monoclinic Rb2Tl2PdO6 (C2/m)
functional: r²SCAN
electron mass 17° off the a-axis: 0.50 m_e
b-axis electron effective mass: 0.55 m_e
electron effective mass at 17° from c*: 0.65 m_e

C54 RuAl2, -2% (001) biaxial strain
functional: rSCAN
volume per atom: 13.3 Å3/atom